| crystal | space group | functional | calculated least direct gap [eV] | calculated band gap with spin-orbit coupling [eV] |
|---|---|---|---|---|
| C₂H₂F₃NO | P2₁2₁2₁ | HSE | 6.79 | 6.77 |